TM predicts that Hf2PbN (P63/mmc) has a conventional cell volume of 135.5 Å³ and a number of atoms in the cell of 8. AM05 predicts that RbCuZrS3 (rubidium copper zirconium sulfide) (Cmcm) has a unit cell volume (Z = 4) of 535.9 Å³. LAK predicts that monazite-type lead chromate has a unit cell volume (24 atoms) of 364.1 Å³. r2SCAN predicts that Sn2O(SO4) (tin(II) oxysulfate) (P-421c) has a unit cell volume (Z = 8) of 1082 Å³. r2SCAN+D4 gives TeBr2 (tellurium dibromide) (P42/mnm) a unit cell volume of 256.5 Å³ and a number of atoms in the cell of 6. r2SCAN gives Cd2S4SeZn3 (P1) a unit cell volume (10 atoms) of 223.5 Å³. r2SCAN+D4 gives P2NBrCl6 (C2/c) a unit cell volume (Z = 4) of 1135 Å³. B3LYP gives GdSi (gadolinium monosilicide) (Pnma) a cell volume of 183.9 Å³ and a number of formula units Z of 4. PBEsol predicts that LaTi5Al4 intermetallic (P4/mmm) has a unit cell volume of 174.7 Å³ and a number of formula units Z of 1. r2SCAN+D4 predicts that Rb4SeTe (P4/mmm) has a volume of the conventional unit cell of 283.1 Å³ and a number of atoms in the cell of 6. PBEsol predicts that PbGe4O9 (C2) has a volume of the conventional unit cell (Z = 2) of 357.0 Å³. r2SCAN predicts that MgLu2TiO6 (P4/mmm) has a volume of the conventional unit cell of 110.6 Å³ and a number of atoms in the cell of 10. r2SCAN+SOC gives WMoRuPt intermetallic (Pmmm) a unit-cell volume (4 atoms) of 59.43 Å³. optPBE-vdW predicts that LaVS4 (I41/a) has a unit cell volume (Z = 4) of 579.7 Å³. r2SCAN predicts that Sc6In2B (scandium indium boride) (Fm-3m) has a unit cell volume (36 atoms) of 779.8 Å³. PBE predicts that Se (P3121) (remark: doubtful: it relaxed to a cell whose proportions differ from the given one's by over 8%) has a unit-cell volume of 87.82 Å³ and a number of atoms in the cell of 3.